At the r2SCAN+rVV10 with HSE06 band edges level, Ni on Ge's site in K2GeAs2 in Ibam shows a transition level above valence band (+1/0) of 0.05 eV, a transition level below conduction band (+1/0) of 1.53 eV, a transition level above valence band (0/-1) of 0.97 eV, a transition level below conduction band (0/-1) of 0.60 eV, a transition level above valence band (-1/-2) of 1.46 eV and a transition level below conduction band (-1/-2) of 0.12 eV.
According to rVV10, ordered AlSBr0.25Cl0.25I0.5 in P1 has a lowest optical phonon at the zone centre (negative if imaginary) of 37.26 cm⁻¹.
According to r2SCAN meta-GGA, Ba8MgIn2 in Immm has a formation energy of -0.22 eV/atom.
At the AM05 level, antifluorite magnesium plumbide shows a formation energy of -0.04 eV/atom. When it is measured, the formation enthalpy is -12.6 kcal/mol, or -0.182 eV/atom.
At the r2SCAN meta-GGA level, Ag2NiCr2Se6 in C2/m shows a shear modulus of 16.7 GPa, a Young's modulus of 45.9 GPa, a Poisson ratio of 0.37, a density of 6.27 g/cm³, a hydrostatic bulk modulus of 53.1 GPa and a universal anisotropy index of 4.3.
At the PET-OMat-S (machine-learned potential) level, HfAuZn in P-6m2 shows a lowest optical phonon at the zone centre (negative if imaginary) of 72.96 cm⁻¹.
At the r2SCAN+U level, Ni3O2(BO3) in P2/m shows a shear modulus of 76.2 GPa, a Young's modulus of 202 GPa, a Poisson ratio of 0.33, a density of 5.40 g/cm³, a hydrostatic bulk modulus of 190 GPa and a universal anisotropy index of 0.76.
At the r2SCAN meta-GGA level, ScNiGa2 in Cmcm shows a field gradient Vzz (Sc) of -2.14 ×10²¹ V/m², a field gradient's asymmetry (Sc) of 0.80, a quadrupole coupling size (Sc) of 11.4 MHz, a highest NQR line (Sc) of 2.27 MHz, a field gradient Vzz (Ni) of 2.84 ×10²¹ V/m² and a field gradient's asymmetry (Ni) of 0.44.
At the r2SCAN meta-GGA level, the GdPdZn (11-21) surface in P-62m shows a surface energy of 1.13 J/m2.
At the r2SCAN meta-GGA level, AuIn5S8 in F-43m (remark: without LO-TO splitting) shows a highest zone-center phonon frequency of 367 cm-1.
According to r2SCAN meta-GGA, CoRh in P4/mmm has an elastic constant (C11) of 371 GPa, an elastic constant (C12) of 94.0 GPa, an elastic constant (C13) of 202 GPa, an elastic constant (C33) of 283 GPa, an elastic constant (C44) of 147 GPa and an elastic constant (C66) of 74.1 GPa.
At the r2SCAN meta-GGA level, Ag3CuF6 in R-3 shows an energy above hull of 25 meV/atom, a cohesive energy of 3.20 eV/atom and a density of 5.75 g/cm³.